First-principles data

Formula	Symmetry	Case	Method	Remark	(0/2+) CTL above the VBM [eV]	(0/2+) CTL below the CBM [eV]
MgCd3S4	P-43m, #215	cadmium antisite on the sulfur site (Cd_S)	r2SCAN+rVV10 with HSE06 band edges	further charges may be stable	1.87	0.82